According to a symmetry test for piezoelectricity, ordered Zr0.5Ti0.5O2 (P2/c) has a (e31,f²/ε)_max of 0.0 GPa, a hydrostatic charge constant (d_h) of 0.0 pC/N, a highest piezoelectric charge constant in shear of 0.0 pC/N and a largest squared coupling factor of the thickness-shear mode of 0.0 %.
At the DFT-PBEsol level, Na2PbSnF6 (R3) shows a (e31,f²/ε)_max of 17.6 GPa.
According to DFT-PBEsol, the rubidium beryllium fluoride RbBe2F5 (P31m) has a (e31,f²/ε)_max of 0.1 GPa.
According to DFT (r2SCAN), Li4(BH4)Cl3 (P63cm) has a (e31,f²/ε)_max of 1.8 GPa.
According to a symmetry test for piezoelectricity, the sodium holmium titanium oxide NaHoTi2O6 (Pbcm) has a (e31,f²/ε)_max of 0.0 GPa, a hydrostatic charge constant (d_h) of 0.0 pC/N, a highest piezoelectric charge constant in shear of 0.0 pC/N and a largest squared coupling factor of the thickness-shear mode of 0.0 %.